Computed values

- monoclinic Cd2Na3O6Tc (space group C2/m, monoclinic): r2SCAN meta-GGA hull distance 29 meV/atom, cohesive energy of the solid 3.97 eV atom⁻¹, density 5.48 g/cc
- monoclinic C12H16N2O4S2 (space group P2_1, monoclinic): r²SCAN+rVV10 hull distance 178 meV/atom, cohesive energy of the solid 4.66 eV atom⁻¹, density 1.53 g/cc
- rhombohedral Ca2LaO6Sb (space group R-3, rhombohedral): r2SCAN meta-GGA hull distance 83 meV/atom, cohesive energy of the solid 5.60 eV atom⁻¹, density 5.01 g/cc, SOC-corrected formation energy -2.832 eV atom⁻¹
- monoclinic Ca2MgNpO6 (space group P2_1/c, monoclinic): r²SCAN+U hull distance 12 meV/atom, density 5.74 g/cc
- K4Pa3Si4O17 (space group C2/m): r2SCAN meta-GGA hull distance 6 meV/atom, cohesive energy of the solid 6.35 eV atom⁻¹, density 4.20 g/cc, SOC-corrected formation energy -3.164 eV atom⁻¹
- orthorhombic AuBaTe3Y (space group Pnma, orthorhombic): r²SCAN+rVV10 hull distance 0.0 meV/atom, cohesive energy of the solid 4.44 eV atom⁻¹, density 7.05 g/cc, SOC-corrected formation energy -1.444 eV atom⁻¹
- trigonal Br6LiNpRb (space group P-31c, trigonal): r²SCAN+rVV10 hull distance 34 meV/atom, cohesive energy of the solid 3.56 eV atom⁻¹, density 4.16 g/cc, SOC-corrected formation energy -1.746 eV atom⁻¹
- triclinic C14H10O2N2Br2 (space group P-1, triclinic): r²SCAN+rVV10 hull distance 337 meV/atom, cohesive energy of the solid 5.06 eV atom⁻¹, density 2.03 g/cc
- orthorhombic C4H8Cl4O2Te (space group Cmcm, orthorhombic): r²SCAN+rVV10 hull distance 178 meV/atom, cohesive energy of the solid 3.79 eV atom⁻¹, density 2.40 g/cc, SOC-corrected formation energy -0.470 eV atom⁻¹
- triclinic C12H12O3SeW (space group P-1, triclinic): r²SCAN+rVV10 hull distance 274 meV/atom, cohesive energy of the solid 5.02 eV atom⁻¹, density 2.51 g/cc, SOC-corrected formation energy -0.181 eV atom⁻¹
- monoclinic CrH2P3O10·2H2O (space group P2/c, monoclinic): r²SCAN+U+rVV10 hull distance 9 meV/atom, density 2.54 g/cc
- monoclinic C10H15NO2S (space group P2_1, monoclinic): r²SCAN+rVV10 hull distance 183 meV/atom, cohesive energy of the solid 4.52 eV atom⁻¹, density 1.41 g/cc
- monoclinic Ba2BiInO (space group P2_1/m, monoclinic): r²SCAN+rVV10 hull distance 51 meV/atom, cohesive energy of the solid 4.08 eV atom⁻¹, density 6.22 g/cc, SOC-corrected formation energy -1.571 eV atom⁻¹
- triclinic AcLiO8W2 (space group P-1, triclinic): r2SCAN meta-GGA hull distance 0.0 meV/atom, cohesive energy of the solid 6.40 eV atom⁻¹, density 7.21 g/cc, SOC-corrected formation energy -2.744 eV atom⁻¹
- vuagnatite (AlCaHO5Si): r2SCAN meta-GGA hull distance 0.0 meV/atom, cohesive energy of the solid 5.93 eV atom⁻¹, density 3.43 g/cc [expt.: density 3.42 g/cm³ (vuagnatite, calculated from X-ray cell)]
- monoclinic KO5PuZn (space group C2/c, monoclinic): r2SCAN meta-GGA hull distance 97 meV/atom, cohesive energy of the solid 4.60 eV atom⁻¹, density 5.71 g/cc, SOC-corrected formation energy -2.206 eV atom⁻¹
- AgBi2S3F (space group P21/m): r2SCAN meta-GGA hull distance 48 meV/atom, cohesive energy of the solid 3.19 eV atom⁻¹, density 6.97 g/cc, SOC-corrected formation energy -0.639 eV atom⁻¹
- Ba3(UO2)2(As2O7)(AsO4)2 (space group C2/c): r2SCAN meta-GGA hull distance 0.0 meV/atom, cohesive energy of the solid 5.40 eV atom⁻¹, density 5.58 g/cc, SOC-corrected formation energy -2.458 eV atom⁻¹
- hexagonal Ru2Yb (space group P6_3/mmc, hexagonal): r2SCAN meta-GGA (remark: One compound that might be among its lowest competing phases, Yb7Ru3 (structure by analogy, space group Pnma, with 40 atoms in its primitive cell), went uncalculated, so the energy above the hull may be too low) hull distance 0.0 meV/atom
- Rb2NaPdF6 (space group I4/mmm): r2SCAN meta-GGA hull distance 0.0 meV/atom, cohesive energy of the solid 3.69 eV atom⁻¹, density 4.40 g/cc [expt.: density 4.38 g/cm³ (tetragonal, 298 K, X-ray)]
- triclinic C16H16Cl4N2O6U (space group P-1, triclinic): r²SCAN+rVV10 hull distance 194 meV/atom, cohesive energy of the solid 5.00 eV atom⁻¹, density 2.24 g/cc, SOC-corrected formation energy -0.584 eV atom⁻¹
- triclinic C36H34N2 (space group P-1, triclinic): r²SCAN+rVV10 hull distance 148 meV/atom, cohesive energy of the solid 5.11 eV atom⁻¹, density 1.26 g/cc
- cubic As4Cu3La3 (space group I-43d, cubic): r2SCAN meta-GGA hull distance 106 meV/atom, cohesive energy of the solid 4.53 eV atom⁻¹, density 7.16 g/cc
- monoclinic Cs2KPaS4 (space group P2/m, monoclinic): r²SCAN+rVV10 hull distance 0.0 meV/atom, cohesive energy of the solid 4.41 eV atom⁻¹, density 4.32 g/cc, SOC-corrected formation energy -1.716 eV atom⁻¹